r²SCAN predicts that B2 HoRh has a unit cell volume (2 atoms) of 38.62 Å³.

SevenNet-0 (machine-learned potential) predicts that monoclinic Sr2Nb2O7 in C2/m has a unit cell volume of 406.7 Å³ and a number of atoms in the cell of 22.

PBEsol gives trigonal In2Ga4PSb5 in P3m1 a unit cell volume of 347.6 Å³ and a number of atoms in the cell of 12.

PBEsol gives stannite Cu2ZnGeSe4 in I-42m a unit cell volume (16 atoms) of 344.0 Å³.

HSE06 predicts that tetragonal PtNi2Si3 in P4/mmm has a unit cell volume (6 atoms) of 72.20 Å³.

r²SCAN0 gives fluorite CaF2 a unit cell volume (12 atoms) of 159.1 Å³.

bond-order (force field) predicts that rhombohedral Cd2SeTe in R3m has a unit cell volume (hexagonal axes) of 367.9 Å³ and a number of formula units Z of 3.

r²SCAN+D3(BJ) gives monoclinic Hf2TiSnS6Se2 in Cm a unit cell volume of 540.5 Å³ and a number of formula units Z of 2.

r²SCAN+rVV10 gives tetragonal MgHgSi2P4 in I-4 a unit cell volume (16 atoms) of 333.1 Å³.

HSE06+D3(BJ) gives monoclinic TiSnPtSe6 in Cm a unit cell volume (18 atoms) of 388.3 Å³ and a volume per atom of 21.57 Å³.

r²SCAN+rVV10 gives monoclinic Sr2SiSe4 in P21/c a unit cell volume (Z = 4) of 774.5 Å³ and a volume per atom of 27.66 Å³.

r²SCAN predicts that tetragonal Ti4TaC4 in I4/m has a unit cell volume of 205.9 Å³ and a number of formula units Z of 2.

r²SCAN gives chalcopyrite AgGaS2 a unit cell volume of 343.8 Å³ and a number of formula units Z of 4.

r²SCAN predicts that ErNi4Au in F-43m has a unit cell volume of 325.7 Å³, a number of atoms in the cell of 24 and a volume per atom of 13.57 Å³.

r²SCAN+rVV10 predicts that monoclinic MnSnSe3 in P21/m has a unit cell volume of 237.9 Å³ and a number of formula units Z of 2.

SevenNet-0 (machine-learned potential) predicts that orthorhombic TiMoIr2Co4 in Amm2 has a unit cell volume of 203.8 Å³ and a number of formula units Z of 2.

PET-OMat-S (machine-learned potential) gives orthorhombic Rb2PdSSe in Imm2 a unit cell volume (Z = 2) of 288.6 Å³.

r²SCAN+rVV10 predicts that RbMn4As3 in R3m has a unit cell volume (hexagonal axes, 24 atoms) of 545.5 Å³ and a volume per atom of 22.73 Å³.

PET-OMat-S (machine-learned potential) gives monoclinic Al4P3As in Cm a unit cell volume of 344.0 Å³ and a number of atoms in the cell of 16.

PBEsol gives B2 RuAl a unit cell volume (Z = 1) of 26.46 Å³.

HSE06+D3 predicts that rhombohedral DyBiTe3 in R3m has a unit cell volume (hexagonal axes, 15 atoms) of 478.4 Å³ and a volume per atom of 31.89 Å³.

optB88-vdW predicts that antifluorite Li2O has a unit cell volume of 97.32 Å³, a number of atoms in the cell of 12 and a volume per atom of 8.110 Å³.

r²SCAN gives YPdGa in Pnma a unit cell volume (Z = 4) of 235.2 Å³ and a volume per atom of 19.60 Å³.

r²SCAN gives tetragonal HfTaMo in I4mm a unit cell volume (6 atoms) of 110.1 Å³ and a volume per atom of 18.35 Å³.

r²SCAN predicts that monoclinic KNa3MoO5 in C2/m has a unit cell volume of 581.2 Å³, a number of formula units Z of 4 and a volume per atom of 14.53 Å³.

CHGNet 0.3.0 (machine-learned potential) predicts that cubic KF in Fm-3m has a unit cell volume of 164.0 Å³ and a number of formula units Z of 4.

r²SCAN+rVV10 predicts that orthorhombic Ba2BiAlSe5 in Cmc21 has a unit cell volume (36 atoms) of 1067 Å³.

r²SCAN gives tetragonal CaGeTe2 in P4/mmm a unit cell volume of 119.7 Å³ and a number of formula units Z of 1.

HSEsol gives L12 CrPd3 in Pm-3m (remark: not the ground state) a unit cell volume of 57.75 Å³ and a number of formula units Z of 1.

r²SCAN+rVV10 gives Hf3Zr3PtSb2 in P-62m a unit cell volume of 192.4 Å³ and a number of formula units Z of 1.

PBE gives trigonal Li2BaPt2 in P-3m1 a unit cell volume of 118.1 Å³, a number of formula units Z of 1 and a volume per atom of 23.62 Å³.

r²SCAN gives tetragonal Ru2N in I41/amd a unit cell volume (Z = 4) of 135.1 Å³.